| Formula | Symmetry | Case | Method | Remark | Result |
|---|---|---|---|---|---|
| SrSb2O4 | C2/m, No. 12 | - | r²SCAN+rVV10 | - | electron effective mass along the c axis 0.97 m_0; effective mass of electrons along the crystallographic b axis 1.2 m_0; effective mass of electrons normal to the (100) plane 6.9 m_0 |
| Nb3P | P42/n | - | GGA-PBEsol | - | ħω_ph at 50% of cumulative ρ(77 K) 17 meV |
| VMnI6 | C2/m, No. 12 | - | r²SCAN+U+rVV10 | - | D(EF) 0.73 per eV per atom |
| chalcopyrite cadmium germanium diarsenide | - | - | GGA-PBEsol | doubtful: the k-points may have missed a band edge, or a crossing of bands | theoretical gap between the highest occupied and lowest unoccupied levels 0.035 eV |
| HfTiAsSb | P3m1 | P3m1 order with 25% unlike pairs | r²SCAN+rVV10 | - | theoretical Eg 0.00 eV |
| IrCaSr2O6 | P21/c, No. 14 | - | r²SCAN | - | Ca quadrupolar coupling constant CQ (absolute value) 0.381 MHz; highest pure quadrupole resonance frequency of calcium 0.075 MHz |
| Ni3As2Se2 | C2/m, No. 12 | - | r²SCAN | - | hyperbolic bandwidth 0.00 eV; average interband ε₂ between 800 and 2500 nm 47 |
| CuC10N2H6Br6 | P-1 | - | r²SCAN+rVV10 | - | minimum carbon–hydrogen bond distance d_min 1.08 angstrom; minimum carbon–nitrogen bond distance d_min 1.33 angstrom; nearest-neighbour C–C distance 1.38 angstrom; minimum carbon–bromine bond distance d_min 1.88 angstrom; minimum copper–nitrogen bond distance d_min 1.95 angstrom; minimum copper–bromine bond distance d_min 2.45 angstrom |
| AuMg7 | Fm-3m, No. 225 | calcium on the magnesium site (Ca_Mg) (next to 12 Mg), 1 in every 56 substituted | HSE | doubtful | N(E) within ~0.4 eV of EF 0.432 states/eV per atom |
| HgSnSeTe | P63mc | - | HSE | - | E_onset (α = 10 μm⁻¹) 1.672 eV; reflectivity R(λ = 589 nm) 36.32 %; refractive index at 589 nm 3.700; imaginary refractive index (589 nm) 1.072; refractive index at 193 nm 1.308; imaginary refractive index (193 nm) 2.074 |
| Al2Mg9Ba | I41/amd, No. 141 | - | r²SCAN | - | Ba 5p PDOS per atom integrated over occupied states 6.0; occupied Ba 5p band center relative to the Fermi level -14.14 eV; Al 3p PDOS per atom integrated over occupied states 3.8; occupied Al 3p band center relative to the Fermi level -2.46 eV |
| gadolinium hafnate | C2/m, No. 12 | - | r²SCAN | - | energy above the hull (EAH) 117 meV atom⁻¹; E_coh 7.38 eV/atom; crystallographic density Dx 7.12 g/cm³; formation energy E_f calculated with spin–orbit coupling (SOC) -3.681 eV/atom |
| VTaAl2N4 | Pmmn, No. 59 | - | DD-RSH-CAM with spin-orbit coupling | - | theoretical Eg 1.26 eV |
| Pd6CoCr | P4/mmm, No. 123 | - | r²SCAN | not the ground state | mean atomic volume 14.5 Å^3/atom |
| YAg2SbS4 | P2/m | holes | HSE06 + SOC | - | largest ratio of power factor to scattering time at 300 K with a thermopower of at least 100 μV/K in magnitude 15 ×10¹⁰ W/(m K² s) |
| Ga5As3Se3 | Cm, No. 8 | temperature: 300, grain: 20 | HSE | - | lattice contribution to the thermal conductivity at 300 K, maximum over all directions (Boltzmann transport, HSE06) 11.49 W/(m K); average lattice thermal conductivity without isotope scattering at 300 K from the Boltzmann transport equation using HSE06 10.58 W/(m K); four-phonon scattering fraction for heat-carrying phonons at 300 K (BTE, HSE06) 6.0 %; thermal-conductivity-weighted median phonon mean free path at 300 K from HSE06 BTE calculations 149.1 nm; a-axis lattice thermal conductivity at 300 K (BTE, HSE06) 10.66 W/(m K); lattice contribution to the thermal conductivity along b at 300 K (Boltzmann transport, HSE06 hybrid functional) 9.29 W/(m K) |